DFT results

titanium osmium germanide TiOsGe [Ima2], (110) slab | r2SCAN meta-GGA (remark: on the Ti2Os side of (110), with the saddle 1.01 eV below the gas) | barrier to splitting gaseous H2O in r2SCAN 0.00 eV
Ba-Pd-In-Sn compound BaPdIn₂Sn [I4mm], (001) slab | r2SCAN meta-GGA (remark: on the Ba side of (001), with the saddle 0.02 eV below the gas) | barrier to splitting gaseous H2O in r2SCAN 0.00 eV